Mn₂Ir₃Ge (P6₃/mmc, no. 194) by PBEsol+SOC (remark: not the ground state) → total magnetic moment 8.45 μB per formula unit
Cs2AuScI6 (Fm-3m) by r²SCAN+rVV10 → total magnetic moment 0.00 μB per formula unit
SrPbF₆ (R3̄, no. 148) by r2SCAN → total magnetic moment 0.00 μB per formula unit
MgNiB (P6₂22, no. 180) by PBE → total magnetic moment 0.00 μB per formula unit
EuNiGa6 (P4/mmm) by r2SCAN (remark: another spin order may be lower) → total magnetic moment 6.90 μB per formula unit
MnSc₂GeO₆ (R3, no. 146) by r²SCAN+U → total magnetic moment 0.00 μB per formula unit
ScRhSb (Pnma, no. 62) by PBEsol → total magnetic moment 0.00 μB per formula unit
Ba₂CuV₂O₈ (C2/m, no. 12) by r²SCAN+U (remark: the magnetic order is undecided) → total magnetic moment 0.00 μB per formula unit
VMoO₅ (P4/n, no. 85) by r²SCAN+U+rVV10 → total magnetic moment 0.00 μB per formula unit
PdTl (P6/mmm, no. 191) by r2SCAN → total magnetic moment 0.00 μB per formula unit
MnPd₃Zn₁₂ (P4/mmm, no. 123) by r2SCAN → total magnetic moment 3.42 μB per formula unit
MgSi₂B₆ (R3m, no. 160) by r2SCAN → total magnetic moment 0.00 μB per formula unit
perovskite KVF₃ (Pm3̄m, no. 221) by r²SCAN+rVV10 → total magnetic moment 0.00 μB per formula unit
CaBeCO₂F₄ (C2, no. 5) by r2SCAN → total magnetic moment 0.00 μB per formula unit
PdB (P3̄, no. 147) by r2SCAN → total magnetic moment 0.00 μB per formula unit
Cu3V2O8 (R-3m) by r²SCAN+U → total magnetic moment 0.00 μB per formula unit